Computed values

PdCl2 (C2/c) was studied in rev-vdW-DF2, where its unit cell volume equals 281.0 Å³ and its number of atoms in the cell equals 12.
Ga4S4TeSe (Imm2) was studied in DFT-PBEsol, where its conventional cell volume equals 496.7 Å³ and its number of formula units Z equals 2.
Li4C2S5O (P1) was studied in DFT-PBEsol, where its volume of the unit cell equals 215.4 Å³ and its number of atoms in the cell equals 12.
Pb2Cd3S4Se (Imm2) was studied in PET-OMat-S (machine-learned potential), where its cell volume (20 atoms) equals 612.0 Å³ and its volume per atom equals 30.60 Å³.
CdInAlO4 (Imma) was studied in PET-MAD-S 1.6 (machine-learned potential), where its volume of the conventional unit cell equals 337.3 Å³ and its number of atoms in the cell equals 28.
Ta5Si4 (P6/mmm) was studied in DFT (r2SCAN), where its unit-cell volume (Z = 2) equals 278.5 Å³.
Ag2Cd (P6_3/mmc) was studied in DFT-PBE, where its unit cell volume equals 240.0 Å³ and its number of atoms in the cell equals 12.
K3Sn2Br7 (I4/mmm) was studied in r2SCAN+rVV10, where its unit cell volume (Z = 2) equals 915.8 Å³.